1. Ba2V2O5 (barium vanadium oxide) (space group P4/mmm, no. 123): r2SCAN+U E above hull 105 meV atom⁻¹, DOS at the Fermi level 0.28 per eV per atom, band value of the electronic specific heat coefficient 5.94 mJ/(mol K²), D_calc 5.88 g/cm³
2. VPd3 (space group Pm-3m), +4.5% uniaxial strain along [001], other dimensions held: PBEsol+DMFT (remark: doubtful: differences from other cells or methods may come from unequal k-meshes, smearings or other settings) Sommerfeld coefficient γ 80.08 mJ/(mol K²)
3. SrPtP2 (space group P2/m): r²SCAN E above hull 48 meV atom⁻¹, energy of cohesion 4.60 eV/atom, DOS at the Fermi level 0.08 per eV per atom, band value of the electronic specific heat coefficient 0.76 mJ/(mol K²), D_calc 6.58 g/cm³, formation energy with SOC -1.022 eV/atom
4. Y2SnSb (yttrium tin antimonide) (space group Cmcm, no. 63): r2SCAN+rVV10 E above hull 14 meV atom⁻¹, energy of cohesion 4.87 eV/atom, DOS at the Fermi level 0.35 per eV per atom, band value of the electronic specific heat coefficient 3.28 mJ/(mol K²), D_calc 6.10 g/cm³, formation energy with SOC -1.136 eV/atom
5. Hf5Co2In4 intermetallic (space group Pbam, no. 55): r²SCAN E above hull 0.0 meV atom⁻¹, energy of cohesion 4.96 eV/atom, DOS at the Fermi level 0.21 per eV per atom, band value of the electronic specific heat coefficient 5.6 mJ/(mol K²), D_calc 11.56 g/cm³, formation energy with SOC -0.343 eV/atom
6. amorphous Fe36Co32Ta20W12: r²SCAN (remark: a learned potential made the glass) phonon entropy at 300 K 3.97 k_B per atom, zero-point energy (ZPE) 32.5 meV atom⁻¹
7. CoPtIrO6 (cobalt platinum iridium oxide) (space group P-31c, no. 163): r2SCAN+U lattice vibrational entropy at 50 K 10.8 J/(mol K), lattice vibrational entropy at 100 K 40.5 J/(mol K), lattice vibrational entropy at 200 K 105.3 J/(mol K), lattice vibrational entropy at 298 K 164.7 J/(mol K), lattice vibrational entropy at 600 K 297.0 J/(mol K), lattice vibrational entropy at 1000 K 405.9 J/(mol K)
8. Nb2NiSi2 (niobium nickel silicide) (space group C2/m, no. 12): PBEsol+DMFT Sommerfeld coefficient γ 3.025 mJ/(mol K²)
9. NiC6N2H4Br2 (space group Pmc21): r2SCAN+rVV10 lattice vibrational entropy at 50 K 32 J/(mol K), lattice vibrational entropy at 100 K 84 J/(mol K), lattice vibrational entropy at 200 K 171 J/(mol K), lattice vibrational entropy at 298 K 237 J/(mol K), lattice vibrational entropy at 600 K 394 J/(mol K), lattice vibrational entropy at 1000 K 542 J/(mol K)
10. BaLaPd2As2 (barium lanthanum palladium arsenide) (space group P-3m1, no. 164): r²SCAN E above hull 0.0 meV atom⁻¹, energy of cohesion 4.58 eV/atom, DOS at the Fermi level 0.26 per eV per atom, band value of the electronic specific heat coefficient 3.66 mJ/(mol K²), D_calc 7.27 g/cm³
11. Ti2MoN3 (space group P4/mmm): PBEsol+DMFT Sommerfeld coefficient γ 10.398 mJ/(mol K²)
12. florenskyite (FeTiP), (001) slab, 13.4 Å thin film: PBEsol+DMFT Sommerfeld coefficient γ 16.110 mJ/(mol K²)